DFT results

MoWGe4 (Cmmm), at 6 GPa by r2SCAN → maximum distance from Mo to its first-shell neighbors 2.733 angstrom, volume change -3.009 %
zirconium(IV) molybdate (Pmn21, no. 31), -1% uniaxial strain along [001] by r2SCAN → maximum distance from Mo to its first-shell neighbors 1.813 angstrom, average transverse strain 0.316 %